With r2SCAN meta-GGA, we obtain for the 119Sn Mössbauer resonance in K2Sn2Ge2O7 [P-3m1] a Sn isomer shift relative to CaSnO3 or SnO2 of 2.51 mm/s, a quadrupole splitting ΔEQ of Sn of 2.13 mm/s, a main component Vzz of the EFG tensor at Sn of -25.8 ×10²¹ V/m² and a Sn-site field-gradient asymmetry parameter of 0.00. Calculations on the 119Sn Mössbauer spectrum of NaLiSnSe2 [C2/m] with r²SCAN+rVV10 yield a Sn isomer shift relative to CaSnO3 or SnO2 of 3.14 mm/s, a quadrupole splitting ΔEQ of Sn of 1.22 mm/s, a main component Vzz of the EFG tensor at Sn of -14.7 ×10²¹ V/m² and a Sn-site field-gradient asymmetry parameter of 0.16. Calculations on the 119Sn Mössbauer spectrum of TiSnSe4 [P2/m] with r²SCAN+rVV10 yield a Sn isomer shift relative to CaSnO3 or SnO2 of 1.55 mm/s, a quadrupole splitting ΔEQ of Sn of -0.44 mm/s, a main component Vzz of the EFG tensor at Sn of 5.17 ×10²¹ V/m² and a Sn-site field-gradient asymmetry parameter of 0.34. With r²SCAN+rVV10, we obtain for the 119Sn Mössbauer resonance in Ca4SnBiH [Cmcm] a Sn isomer shift relative to CaSnO3 or SnO2 of 1.74 mm/s, a quadrupole splitting ΔEQ of Sn of 0.40 mm/s, a main component Vzz of the EFG tensor at Sn of -4.44 ×10²¹ V/m² and a Sn-site field-gradient asymmetry parameter of 0.68. Calculations on the 119Sn Mössbauer spectrum of LaCu2Sn2 [C2/m] with r2SCAN meta-GGA yield a Sn isomer shift relative to CaSnO3 or SnO2 of 1.82 mm/s, a quadrupole splitting ΔEQ of Sn of -1.53 mm/s, a main component Vzz of the EFG tensor at Sn of 17.3 ×10²¹ V/m² and a Sn-site field-gradient asymmetry parameter of 0.66.